Simulation summary

Formula	Space group	Theory	Remark	Result
tetragonal Ni8Si	I4/mmm	PBEsol+SOC	-	total magnetic moment 2.39 μB/formula unit
Bi2SnS4	R-3m	r2SCAN+rVV10	-	total spin moment 0.00 μB per formula unit
tetragonal MgHg2CdTe4	I-42m	r2SCAN	-	total magnetic moment per formula unit 0.00 μB
triclinic Ge3Br2Cl4	P-1	r2SCAN+rVV10	-	total spin moment per formula unit 0.00 μB
tetragonal FeRuAg2O8	I-4	PBEsol	another spin order may be lower	total magnetic moment 1.32 μB per formula unit
orthorhombic TlSnPS4	Pna2_1	HSEsol	-	total spin moment 0.00 μB/formula unit
BaCe2O2Te2	I4/mmm	r2SCAN	the magnetic order is undecided	net magnetic moment 2.00 μB per formula unit
orthorhombic HoRhZn	Pnma	r2SCAN	4f moments left out	total magnetic moment 0.00 μB per formula unit
LiZrPtAl	F-43m	r2SCAN	-	net moment 0.00 μB/formula unit
orthorhombic MoFeAs2	Pmc2_1	r2SCAN	-	total spin moment per formula unit 2.33 μB
tetragonal ZnTi2O4	P4_12_12	r2SCAN	-	magnetic moment 0.00 μB/formula unit
alpha-NbPd3	-	r2SCAN	-	total magnetic moment per formula unit 0.00 μB